Simulation summary

We ran DD-RSH-CAM on a Va$_{\mathrm{O}}$ center in bixbyite scandium oxide and found that its ZPL energy for hole capture by the +1 charge state is 4.16 eV, its reorganization energy for hole capture by the q = +1 defect is 1.23 eV, its mean phonon energy ħω for hole capture at q = +1 is 61 meV, its lower bound on the electron–phonon coupling strength (Huang–Rhys S) for hole capture at defect charge +1 is 20.1, its classical hole capture barrier (q = +1) is 1.75 eV and its peak photon energy emitted if hole capture by the +1 charge state is radiative is 2.93 eV.

When Tl2CdZnF6 [Fm-3m] is calculated with MN12-SX, the theoretical electronic band gap is 5.12 eV.